At the r2SCAN, of the electrons alone level, TaCO4 (space group Cmmm) shows a birefringence of 0.182 and a refractive index of 1.848.